DFT results

compound	symmetry	method	magnetic moment per formula unit [μB]
C15 HfCo2	Fd-3m, no. 227	MS2	1.81
CaYSc2Si2S2	Pmmn, no. 59	r²SCAN	0.00
K2NaCdF6	P2_1/c, no. 14	r²SCAN	1.0
Mg5Ag	Pmmn, no. 59	r²SCAN	0.00